Calculated properties

r²SCANh gives NbAl16Y7N24 (Pm) a calculated band gap of 1.33 eV.
HSE06 predicts that SnCoMn2 (F-43m) (remark: doubtful: the run may have ended in a false, metastable or unconverged electronic or spin state) has a spin polarisation near the Fermi level of -19.98 % and a largest spin moment on one atom of 4.030 μB.
r²SCAN with HSE06 band edges gives the c-BN (110)/CuGa2 interface (remark: this method failed its lab check) an electron barrier of 2.34 eV and a hole barrier of 3.44 eV.
r2SCAN gives the (100) surface of SrGa2O4 (P21/c) (ending in O over Sr) a filled surface states above valence top of 0.71 eV and a tensile surface stress averaged over directions of 0.0 N/m.
HSE06 gives Mg4N2Se (Fd-3m) a calculated band gap of 3.28 eV.
r2SCAN gives ZrPdPtIn (F-43m) a nearest neighbours (Pt–In) of 2.85 Å and a nearest neighbours (Zr–Pd) of 2.85 Å.
r²SCAN+rVV10 gives the cubic HfO2 (111)/KLaO2 (0001) interface a work of separation of 0.32 J/m², a shortest distance across of 2.89 Å and an interface dipole of 0.78 eV.
r2SCAN predicts that sodium aluminum tetrafluoride (NaAlF4) (Cmcm) has a field gradient Vzz (Na) of 0.95 ×10²¹ V/m², a field gradient's asymmetry (Na) of 0.70, a quadrupole coupling size (Na) of 2.38 MHz, a highest NQR line (Na) of 1.29 MHz, a field gradient Vzz (Al) of 0.96 ×10²¹ V/m² and a field gradient's asymmetry (Al) of 0.18.
r²SCAN+rVV10 predicts that the BaSiO3 (001)/BAs (110) interface has a work of separation of 0.68 J/m², a shortest distance across of 1.44 Å and an interface dipole of -2.14 eV.
PBEsol gives Zn3PdN (Pm-3m) (remark: doubtful: two programs disagree under PBEsol) a lowest optical phonon at the zone centre (negative if imaginary) of -69.06 cm⁻¹.
PET-MAD-S 1.6 (machine-learned potential) gives Nb4TiTaGe4 (P4/m) a volume of 16.5 Å³/atom.
r²SCAN+rVV10 predicts that YSb2 (Cmce) has an absorption of a small sphere in water (400 to 700 nm) of 16 μm²/μm³ and an absorption of a small sphere in water (700 to 1350 nm) of 5.7 μm²/μm³.
SCAN gives Sn substituting for Te in CuAlTe2 (I-42d) (1 in 16) (remark: doubtful: it includes the strain energy of another functional's geometry) a substitution energy of 2.09 eV.
MVS gives the P_Te defect (site 2 of 5) in Pt4TiSe5Te5 (P3m1) (x_P = 6.67%) (remark: doubtful) a net spin moment of the cell of 0.428 μB.
PBEsol+D3(BJ) gives Bi4P2Se3 (P-3m1) a formation energy of -0.18 eV/atom.
r2SCAN predicts that CuAuPt4Co2 (P4mm) ((110) plane strained biaxially by +3%) has a volume of 14.4 Å³/atom.
HSE06 with spin–orbit coupling gives holes in the valence band of Y6BaSi3B6O24F2 (P3m1) (remark: The holes are so heavy that they may hop rather than move in bands, which the calculation assumes) a Seebeck coefficient at 300 K (doping 1e+18 per cm³) of 811 μV/K, a Seebeck coefficient at 300 K (doping 1e+19 per cm³) of 612 μV/K, a Seebeck coefficient at 300 K (doping 1e+20 per cm³) of 414 μV/K and a Seebeck coefficient at 300 K (doping 1e+21 per cm³) of 212 μV/K.
r²SCAN+rVV10 predicts that MoSTe on HfSe2 (remark: unreliable, as it has next to no gap) has a binding energy of 16.0 meV/Å² and a spacing of 3.70 Å.
r2SCAN gives Pd5Bi2Sb2 (C2/m) a states at the Fermi level of 0.43 per eV per atom.
r2SCAN gives Ti3ScSb2 (I4mm) a nearest neighbours (Ti–Ti) of 2.83 Å, a nearest neighbours (Sc–Sb) of 2.84 Å and a nearest neighbours (Ti–Sb) of 2.85 Å.
PBEsol predicts that AlAuScLi (F-43m) has a lowest optical phonon at the zone centre (negative if imaginary) of 176.2 cm⁻¹.
PBEsol+DMFT at 600 K with a fixed double counting gives Fe2MnSi (Fm-3m) (double counting: fixed, bands: pbesol, kelvin: 600) a magnetic ions' share of the states at the poorer edge of the gap by DMFT, taken as 0 if there is no gap or a wide band sets it of 0.00 %.
PET-OMat-S (machine-learned potential) predicts that InFe2 (P-3m1) has a volume of 14.8 Å³/atom.
r2SCAN predicts that ZnSr2PN (P2_1/m) has a rms displacement along one axis at 0 K (Sr) of 0.042 Å, a rms displacement along one axis at 0 K (Zn) of 0.044 Å, a rms displacement along one axis at 0 K (P) of 0.054 Å and a rms displacement along one axis at 0 K (N) of 0.061 Å.